Mn2RuGe [F-43m, #216] / r2SCAN meta-GGA / net magnetization: 0.00 μB per atom
CmFeAsO [P4/nmm] / r2SCAN meta-GGA / number of electrons in occupied 4s states per As atom: 1.6 / centre of gravity of the occupied As 4s states with respect to the top of the valence band: -11.63 eV / number of electrons in occupied 4p states per As atom: 4.0 / centre of gravity of the occupied As 4p states with respect to the top of the valence band: -3.52 eV / number of electrons in occupied 2p states per O atom: 4.7 / centre of gravity of the occupied O 2p states with respect to the top of the valence band: -4.64 eV
SiSe2 [I-42d], at 600 K / r2SCAN+rVV10 / third-order anharmonic force in classically sampled thermal configurations as a percent of the harmonic force: 22 / four-phonon share of heat-carrying phonon scattering in per cent: 17 / tunnelling contribution as a percentage of thermal conductivity: 4
roquesite (CuInS2), In(Cu) / DD-RSH-CAM (remark: further charges may be stable) / (2+/+) thermodynamic transition level above the valence band edge: 1.58 eV / (2+/+) thermodynamic transition level below the conduction band edge: 0.05 eV / (+/0) thermodynamic transition level above the valence band edge: 1.62 eV / (+/0) thermodynamic transition level below the conduction band edge: 0.01 eV
ThP4O12 [P-1] / r2SCAN meta-GGA / V/N: 13.4 Å^3/atom
YAu6Ga2 [C2/m, #12] / r2SCAN meta-GGA / unscreened Drude plasma energy: 5.51 eV / lowest bare plasma energy over all polarisations: 5.12 eV / lowest volume plasmon energy E_p: 10.51 eV / −ε′/ε″ (633 nm): 0.67 / solar absorptance α_s (opaque): 29 % / luminous transmittance of a 10 nm thick film: 24 %
Rb4CuCd3F12 [I4/mmm, #139] / r2SCAN meta-GGA / effective mass of electrons: 30.00 m_e
TaSi [Pnma, #62] / r2SCAN meta-GGA / net magnetization: 0.00 μB per atom
Na5Hf2F13 [C2/m] / r2SCAN meta-GGA / mass per unit volume: 4.55 g/cm³ / ΔE vs. competing phases: -14 meV atom⁻¹ / E_coh per atom: 5.08 eV per atom
LaGaTeO6 [P-31c, #163] / r2SCAN meta-GGA / bulk modulus K: 146 GPa
tetragonal SnO(001)/cubic PbS(100) stack / r2SCAN+rVV10 / work of separation: 0.321 J/m2 / smallest cross-interface atomic separation: 3.54 angstrom / interfacial dipole shift: -0.0907 eV
Ga2S2Te [I4_1md, #109], -3% uniaxial strain along [100] / r2SCAN meta-GGA (remark: without LO-TO splitting) / top zone-centre optical mode: 388 cm^-1
CaLa2AlO [P4/mmm, #123] / r2SCAN meta-GGA / shortest Ca–O distance: 2.40 angstrom / shortest La–O distance: 2.53 angstrom / shortest La–Al distance: 3.49 angstrom
AgTcO4 [I4_1/amd, #141] / r2SCAN meta-GGA / mass per unit volume: 4.85 g/cm³ / ΔE vs. competing phases: 41 meV atom⁻¹ / E_coh per atom: 4.60 eV per atom
V3O5F3 [Cc, #9] / r2SCAN+U / density of states effective mass for electrons: 3.9 m_e / conduction-band effective DOS at room temperature: 1.9e+20 per cm³ / gap to the next-higher conduction band in the same spin channel: 0.10 eV / spin splitting between the conduction band edges: 0.56 eV / m_h*: 5.0 m_e / hole density-of-states effective mass: 7.8 m_e
ZnIn2HfO6 [R3, #146] / r2SCAN+D3(BJ) / lowest optical phonon frequency at Γ (imaginary shown as negative): 112.1 cm^-1 / mean high-frequency relative permittivity: 4.341 / direction-averaged n(0): 2.083 / refractive index difference n_e − n_o: -0.075